With r2SCAN meta-GGA, we obtain for BaMg4Si2 (P42/mnm) a unit-cell volume (Z = 2) of 332.6 Å³.

Calculations on Pd2Ga (P-62m) with GGA-PBE yield a unit-cell volume (9 atoms) of 136.0 Å³ and a volume per atom of 15.11 Å³.

Calculations on SrCaN (R3m) with rev-vdW-DF2 yield a unit-cell volume (hexagonal axes) of 233.5 Å³ and a number of atoms in the cell of 9.

Calculations on cubic ZrO2 (Fm-3m) with SevenNet-l3i5 (machine-learned potential) yield a unit-cell volume (12 atoms) of 136.5 Å³.